DFT results

Calculations on BaMg2Se3 [Immm, No. 71] (at 300 kelvin) with r²SCAN+rVV10 yield a phonon frequency below which 50% of the heat is carried of 53 cm-1 and a phonon frequency below which 90% of the heat is carried of 158 cm-1. With r²SCAN+rVV10, we obtain for CsAs4O6I [P6/mmm, No. 191] (at 600 kelvin) a phonon frequency below which 50% of the heat is carried of 104 cm-1 and a phonon frequency below which 90% of the heat is carried of 220 cm-1. Calculations on Li4RuH6 [R-3c, No. 167] (at 300 kelvin) with r2SCAN yield a phonon frequency below which 50% of the heat is carried of 76 cm-1 and a phonon frequency below which 90% of the heat is carried of 148 cm-1. With r2SCAN, we obtain for BaCaCuO3 [C2/m, No. 12] (at 600 kelvin) a phonon frequency below which 50% of the heat is carried of 62 cm-1 and a phonon frequency below which 90% of the heat is carried of 269 cm-1. With r2SCAN, we obtain for SrO3 [Aea2, No. 41] (at 300 kelvin) a phonon frequency below which 50% of the heat is carried of 57 cm-1. Calculations on Ba2Sb2O7 [Imma, No. 74] (at 300 kelvin) with r2SCAN yield a phonon frequency below which 50% of the heat is carried of 66 cm-1 and a phonon frequency below which 90% of the heat is carried of 257 cm-1. With r2SCAN, we obtain for NbFeSb half-Heusler (at 300 kelvin) a phonon frequency below which 50% of the heat is carried of 108 cm-1 and a phonon frequency below which 90% of the heat is carried of 203 cm-1. Calculations on Tb2Cu(SO4)2(TeO3)2 [P-1] (at 600 K) with r2SCAN yield a phonon frequency below which 50% of the heat is carried of 45 cm-1 and a phonon frequency below which 90% of the heat is carried of 318 cm-1. With r2SCAN, we obtain for Ag3Mg2PtO6 [C2/m] (at 600 K) a phonon frequency below which 50% of the heat is carried of 49 cm-1 and a phonon frequency below which 90% of the heat is carried of 214 cm-1. With r2SCAN, we obtain for LiRhS2 [P-3m1] (at 300 K) a phonon frequency below which 50% of the heat is carried of 117 cm-1 and a phonon frequency below which 90% of the heat is carried of 182 cm-1. With r²SCAN+rVV10, we obtain for CuBr2 [C2/m, No. 12] (at 300 kelvin) a phonon frequency below which 50% of the heat is carried of 43 cm-1 and a phonon frequency below which 90% of the heat is carried of 99 cm-1. With r2SCAN, we obtain for NaHoP2O7 [P2_1/c, No. 14] (at 300 kelvin) a phonon frequency below which 50% of the heat is carried of 46 cm-1 and a phonon frequency below which 90% of the heat is carried of 220 cm-1. Calculations on SrCaMgP2 [Cmc2_1, No. 36] (at 300 kelvin) with r²SCAN+rVV10 yield a phonon frequency below which 50% of the heat is carried of 53 cm-1 and a phonon frequency below which 90% of the heat is carried of 185 cm-1. With r²SCAN+rVV10, we obtain for Ba2H2Se [P-3m1, No. 164] (at 300 kelvin) a phonon frequency below which 50% of the heat is carried of 50 cm-1 and a phonon frequency below which 90% of the heat is carried of 88 cm-1. Calculations on Mg3Ni3MnO8 [R-3m, No. 166] (at 300 kelvin) with r²SCAN+U yield a phonon frequency below which 50% of the heat is carried of 93 cm-1 and a phonon frequency below which 90% of the heat is carried of 246 cm-1. With r2SCAN, we obtain for CsCdP3O9 [Pnma, No. 62] (at 300 kelvin) a phonon frequency below which 50% of the heat is carried of 36 cm-1. With r2SCAN, we obtain for okayamalite (Ca2SiB2O7) (at 600 kelvin) a phonon frequency below which 50% of the heat is carried of 105 cm-1 and a phonon frequency below which 90% of the heat is carried of 329 cm-1. With r2SCAN, we obtain for AgGeSiP3 [Cm, No. 8] (at 600 kelvin) a phonon frequency below which 50% of the heat is carried of 39 cm-1 and a phonon frequency below which 90% of the heat is carried of 144 cm-1. Calculations on Li2PdO2 [Immm, No. 71] (at 300 kelvin) with r2SCAN yield a phonon frequency below which 50% of the heat is carried of 91 cm-1 and a phonon frequency below which 90% of the heat is carried of 221 cm-1. With r2SCAN, we obtain for CuCoSnS4 [Imma] (at 300 K) a phonon frequency below which 50% of the heat is carried of 46 cm-1 and a phonon frequency below which 90% of the heat is carried of 126 cm-1. Calculations on Ga3AsTeSe2 [Cm, No. 8] (at 600 kelvin) with r²SCAN+rVV10 yield a phonon frequency below which 50% of the heat is carried of 43 cm-1 and a phonon frequency below which 90% of the heat is carried of 91 cm-1. Calculations on BaVAs2O8 [P2_1/c, No. 14] (at 300 kelvin) with r²SCAN+U yield a phonon frequency below which 50% of the heat is carried of 39 cm-1 and a phonon frequency below which 90% of the heat is carried of 306 cm-1. Calculations on MoN2 [P6_3/mmc, No. 194] (at 600 kelvin) with r2SCAN yield a phonon frequency below which 50% of the heat is carried of 161 cm-1 and a phonon frequency below which 90% of the heat is carried of 281 cm-1. With r²SCAN+rVV10, we obtain for Ag3TaTe2Se2 [Cmm2, No. 35] (at 300 kelvin) a phonon frequency below which 50% of the heat is carried of 18 cm-1 and a phonon frequency below which 90% of the heat is carried of 43 cm-1. Calculations on Cu6GeMoS8 [P6_3mc, No. 186] (at 600 kelvin) with r2SCAN yield a phonon frequency below which 50% of the heat is carried of 36 cm-1 and a phonon frequency below which 90% of the heat is carried of 55 cm-1. With r2SCAN, we obtain for CuWO4 [P-1, No. 2] (at 600 kelvin) a phonon frequency below which 50% of the heat is carried of 47 cm-1 and a phonon frequency below which 90% of the heat is carried of 235 cm-1. With r²SCAN+rVV10, we obtain for SrCaTeSe [R3m] (at 300 K) a phonon frequency below which 50% of the heat is carried of 58 cm-1 and a phonon frequency below which 90% of the heat is carried of 112 cm-1. With r2SCAN, we obtain for BaCu2O4 [I4_1/a, No. 88] (at 600 kelvin) a phonon frequency below which 50% of the heat is carried of 53 cm-1 and a phonon frequency below which 90% of the heat is carried of 171 cm-1. Calculations on SrCu(TeO3)2 [C2/c] (at 300 K) with r2SCAN yield a phonon frequency below which 50% of the heat is carried of 46 cm-1 and a phonon frequency below which 90% of the heat is carried of 190 cm-1. Calculations on Ca3Lu4O9 [R3, No. 146] (at 600 kelvin) with r2SCAN yield a phonon frequency below which 50% of the heat is carried of 52 cm-1 and a phonon frequency below which 90% of the heat is carried of 104 cm-1. With r2SCAN, we obtain for LiCaGaF6 [P-31c] (at 300 K) a phonon frequency below which 50% of the heat is carried of 62 cm-1 and a phonon frequency below which 90% of the heat is carried of 170 cm-1. With r2SCAN, we obtain for EuB4O7 [Pmn21] (at 600 K) a phonon frequency below which 50% of the heat is carried of 88 cm-1 and a phonon frequency below which 90% of the heat is carried of 583 cm-1.